Computed values

r²SCAN run on Mn2Co3Zn (Cmmm) finished: Zn quadrupolar coupling constant CQ (absolute value) = 6.69 MHz, highest ν_NQR(Zn) = 2.00 MHz
r²SCAN run on tetragonal LaPdGa3 (I-4m2, #119) finished: La 5d orbital occupancy per atom = 2.1, lanthanum 5d band centre (filled states only, Fermi level at zero) = -2.20 eV, La 4f orbital occupancy per atom = 0.1, lanthanum 4f band centre (filled states only, Fermi level at zero) = -1.72 eV, Pd 4d orbital occupancy per atom = 9.3, palladium 4d band centre (filled states only, Fermi level at zero) = -3.08 eV
r²SCAN run on sarcopside-type Mg3(PO4)2 finished: Mg root mean square displacement (1D RMSD) at 0 K = 0.051 Å, P root mean square displacement (1D RMSD) at 0 K = 0.039 Å, O root mean square displacement (1D RMSD) at 0 K = 0.054 Å
rMS-RPBEl run on cubic Au3Ge (Pm-3m, #221) finished: formation energy = 0.07 eV/atom
HSE06 with spin–orbit coupling run on In0.4375Ga0.5625As/GaAs0.375Sb0.625 on InP(001) finished: CBO (second layer relative to the first layer) = 0.509 eV, VBO (first layer relative to the second layer) = -0.488 eV, calculated band gap Eg of the first layer = 0.627 eV, calculated band gap Eg of the second layer = 0.648 eV
SOGGA run on monoclinic SiS2 (C2/m, #12) finished: B0 = 76 GPa
r²SCAN run on orthorhombic Ca2AgIn (Pmma, #51) finished: Ag 4d orbital occupancy per atom = 9.9, silver 4d band centre (filled states only, Fermi level at zero) = -4.90 eV, In 5s orbital occupancy per atom = 1.6, indium 5s band centre (filled states only, Fermi level at zero) = -5.27 eV, In 5p orbital occupancy per atom = 2.9, indium 5p band centre (filled states only, Fermi level at zero) = -1.60 eV
r²SCAN+rVV10 run on orthorhombic VIr finished: cohesion energy = 6.86 eV/atom